Task: estimate the r2SCAN meta-GGA result for orthorhombic ScNiZn (space group Cmcm, #63).
Answer: magnetic moment per atom 0.0 μ_B/atom

Task: estimate the r²SCAN+U result for monoclinic Ca3Mo2O7 (space group Cc, #9).
Answer: root-mean-square displacement of Ca along one axis at 298 K 0.082 angstrom, root-mean-square displacement of Mo along one axis at 298 K 0.057 angstrom and root-mean-square displacement of O along one axis at 298 K 0.084 angstrom

Task: estimate the r2SCAN meta-GGA result for orthorhombic V2ZnSn2 (space group Amm2, #38).
Answer: magnetic moment per atom 0.0 μ_B/atom

Task: estimate the r²SCAN+rVV10 result for orthorhombic Rb3PaPo4 (space group Cmmm, #65).
Answer: E_above_hull 33 meV per atom, atomization energy per atom 3.33 eV/atom, crystal density 6.17 g/cc and ΔHf (incl. SOC) -0.896 eV/atom

Task: estimate the r²SCAN+U result for rhombohedral FeScF6 (space group R-3, #148).
Answer: linear strain along a (%) per 1% increase in volume 0.53 and % change in c per 1% change in cell volume -0.06

Task: estimate the BEEF-vdW result for hexagonal TiLi2 (space group P6/mmm, #191).
Answer: V/N 17 A^3/atom

Task: estimate the r2SCAN meta-GGA result for PdAg3 (space group Pm-3m) (remark: metallic, and in good metals electrons carry most of the heat).
Answer: electronic thermal conductivity LσT at 300 K (Wiedemann–Franz) 340 W/m·K, Pugh's ratio B/G 3.63, compressional wave velocity 3.92 km s⁻¹, shear wave velocity 1.76 km s⁻¹, mean sound velocity vm 1.98 km s⁻¹, characteristic Debye temperature Θ 232 K and glass limit of κ_lat 0.64 W/m·K

Task: estimate the r²SCAN with HSE06 band edges result for crystalline W3HfN4 on top of a-HfO2, with 2 O/nm² at the interface (remark: a learned potential made the glass; doubtful).
Answer: Schottky barrier Φp 3.875 eV

Task: estimate the r²SCAN+U result for Sr3Hf2VO9 (space group C2/m).
Answer: single-crystal elastic constant C11 314 GPa, single-crystal elastic constant C12 95.3 GPa, single-crystal elastic constant C13 115 GPa, single-crystal elastic constant C22 302 GPa, single-crystal elastic constant C23 106 GPa and single-crystal elastic constant C33 299 GPa

Q: What does r²SCAN+rVV10 give for monoclinic K4PdPtAs2 (space group C2/m, #12)?
A: The magnitude of the spin contribution to the platinum magnetic moment in the presence of SOC is 0.19 Bohr magnetons and the net spin magnetic moment including spin–orbit interaction is 0.92 μB per formula unit.

Task: estimate the r2SCAN meta-GGA result for hexagonal SrScGa4 (space group P6/mmm, #191).
Answer: spectral width of the hyperbolic regime 0.24 eV and interband ε2 averaged over 800–2500 nm 21

Q: What does r²SCAN with HSE06 band edges give for a phosphorus-on-silicon substitution (P_Si) in orthorhombic Cu8SiSe6 (space group Pmn2_1, #31) (at the chemical potential limit most favorable to the defect) (remark: By its imaginary polar vibration the perfect crystal would distort at 0 K, and these numbers are for the undistorted form)?
A: The ΔHf (EF = E_VBM + Eg/2) is 0.94 eV.